First-principles data

orthorhombic Mn2Ir [#62] by r²SCAN => volume of the unit cell (12 atoms) 166.3 Å³
TaCl4 [C2/m] by r2SCAN+rVV10 => volume of the unit cell (20 atoms) 484.0 Å³, volume per atom 24.20 Å³
CrB-type YSi [#63] by LDA => volume of the unit cell 164.6 Å³, number of atoms in the cell 8
rhombohedral Pt2CuAl4 [#166] by PBEsol => volume of the unit cell (hexagonal axes, Z = 3) 316.3 Å³